According to r²SCAN+rVV10, monolayer HfSe₂ in contact with TaSe₂ has an unrelaxed work of separation W_sep of 0.262 J/m², an interface distance d of 3.40 Å, a contact work function of 5.61 eV and a VL shift on addition of the two-dimensional layer of -0.0641 eV.

According to r²SCAN+rVV10, monolayer SnSe on W(110) (remark: the sheet didn't stay whole) has an unrelaxed work of separation W_sep of 3.581 J/m², a contact work function of 4.970 eV and a VL shift on addition of the two-dimensional layer of 0.209 eV.

According to r²SCAN+rVV10, monolayer WS2 on Td-MoTe2 has an unrelaxed work of separation W_sep of 0.270 J/m², an interface distance d of 3.45 Å, a contact work function of 4.73 eV and a VL shift on addition of the two-dimensional layer of 0.0634 eV.

According to r²SCAN+rVV10, monolayer GaTe in contact with TiN(100) has an unrelaxed work of separation W_sep of 0.517 J/m², an interface distance d of 3.23 Å, a contact work function of 2.81 eV and a VL shift on addition of the two-dimensional layer of 0.961 eV.